Calculated properties

Calculations on CaSO4·2H2O in C2/c with r2SCAN+rVV10 yield a m_n* at 13° to the bc-plane normal of 0.53 m_0, an electron effective mass along the b axis of 0.56 m_0 and an electron effective mass at 13° from the c axis of 0.58 m_0.
Calculations on Mn4CrO8 in C2/m with r2SCAN+U yield an electron effective mass along the b axis of 0.45 m_0, an electron effective mass at 18° from the c axis of 1.6 m_0 and a m_n* at 18° to the bc-plane normal of 9.6 m_0.
With r2SCAN+rVV10, we obtain for C9H9NO3S in P-1 an electron effective mass at 5° from the a axis of 2.1 m_0 and an electron effective mass in a direction tilted 16 degrees from the perpendicular to the ab plane of 23 m_0.
With r2SCAN meta-GGA, we obtain for RaPtO3 in P63mc a conduction-band effective mass parallel to the ab plane of 2.8 m_0 and an electron effective mass along c of 0.87 m_0.
With r2SCAN meta-GGA, we obtain for Ba2TiVS6 in P-3m1 a conduction-band effective mass parallel to the ab plane of 2.0 m_0 and an electron effective mass along c of 6.6 m_0.
Calculations on Rb2PbPuSe4 in P2/m with r2SCAN+rVV10 yield an electron effective mass along the b axis of 3.2 m_0 and an electron effective mass along c of 22 m_0.
With r2SCAN+rVV10, we obtain for C11H11F3N2O3S in P-1 a m_e* (12° from [1−10]) of 6.8 m_0 and a m_n* at 26° to the bc-plane normal of 10 m_0.
With r2SCAN meta-GGA, we obtain for Ra2CuScO4 in P4/mmm a conduction-band effective mass parallel to the ab plane of 2.5 m_0 and an electron effective mass along c of 1.4 m_0.
With r2SCAN+U, we obtain for double perovskite La2CoPtO6 an electron effective mass along the b axis of 2.1 m_0, an electron effective mass at 22° from the a axis of 2.4 m_0 and an electron effective mass in a direction tilted 22 degrees from the perpendicular to the ab plane of 3.4 m_0.
With r2SCAN+rVV10, we obtain for Li2PuI6 in P-31m a conduction-band effective mass parallel to the ab plane of 7.4 m_0 and an electron effective mass along c of 46 m_0.
With r2SCAN+rVV10, we obtain for CuTe2Cl in P21/c an electron effective mass in a direction tilted 4 degrees from the perpendicular to the ab plane of 0.47 m_0, an electron effective mass along the b axis of 0.69 m_0 and an electron effective mass at 4° from the a axis of 1.7 m_0.
With r2SCAN+U, we obtain for RaMn(AsO4)2 in C2/m an electron effective mass along the b axis of 9.1 m_0 and an electron effective mass along [10−1] of 10 m_0.
With r2SCAN+U+rVV10, we obtain for MnGeI4 in C2/m an electron effective mass along the b axis of 0.23 m_0, an electron effective mass in a direction tilted 2 degrees from the perpendicular to the ab plane of 0.51 m_0 and an electron effective mass at 2° from the a axis of 1.5 m_0.
With r2SCAN+rVV10, we obtain for C36H30Ge2O2 in P-1 an electron effective mass along the b axis of 2.7 m_0, a m_e* (12° from [1−11]) of 3.8 m_0 and a m_e* (25° from [10−1]) of 7.6 m_0.
With r2SCAN meta-GGA, we obtain for Ag2P2O7 in C2/m an electron effective mass along the b axis of 4.4 m_0, an electron effective mass in a direction tilted 25 degrees from the perpendicular to the ab plane of 6.8 m_0 and a m_e* (2° from [10−1]) of 28 m_0.
With r2SCAN meta-GGA, we obtain for Ba2BiIrO6 in P-1 an electron effective mass m_e* (23° off the b-axis) of 1.2 m_0, an electron effective mass at 8° from the c axis of 3.1 m_0 and a m_n* at 9° to the bc-plane normal of 16 m_0.
Calculations on Ca2ZnSi2O7 in P-421m with r2SCAN meta-GGA yield a conduction-band effective mass parallel to the ab plane of 0.46 m_0 and an electron effective mass along c of 0.55 m_0.
With r2SCAN meta-GGA, we obtain for BaLaCuRuO6 in P1 an electron effective mass at 10° from the a axis of 0.86 m_0, an electron effective mass m_e* (10° off the b-axis) of 2.8 m_0 and an effective mass of electrons along the ab-plane normal of 41 m_0.
With r2SCAN+rVV10, we obtain for Rh2TeSCl2 in Cm an electron effective mass in a direction tilted 10 degrees from the perpendicular to the ab plane of 0.35 m_0, an electron effective mass along the b axis of 0.84 m_0 and an electron effective mass at 10° from the a axis of 1.8 m_0.
Calculations on C4H8Cl2O in C2/c with r2SCAN+rVV10 yield an electron effective mass at 6° from the c axis of 2.9 m_0, an electron effective mass along the b axis of 14 m_0 and a m_n* at 6° to the bc-plane normal of 15 m_0.
With r2SCAN+U, we obtain for beta-cobalt oxide hydroxide a conduction-band effective mass parallel to the ab plane of 1.4 m_0 and an electron effective mass along c of 1.3 m_0.
With r2SCAN meta-GGA, we obtain for Rb3BaBi(P2O7)2 in P21 an electron effective mass at 7° from the c axis of 6.0 m_0, an electron effective mass along the b axis of 6.2 m_0 and a m_n* at 7° to the bc-plane normal of 18 m_0.
Calculations on Zr2Ni2GaBi in I-42d with r2SCAN meta-GGA yield a conduction-band effective mass parallel to the ab plane of 0.59 m_0 and an electron effective mass along c of 0.94 m_0.
Calculations on BiMnIn2S6 in P-1 with r2SCAN meta-GGA yield an electron effective mass m_e* (7° off the b-axis) of 0.66 m_0, a m_e* (12° from [101]) of 2.8 m_0 and a m_e* (13° from [10−1]) of 4.5 m_0.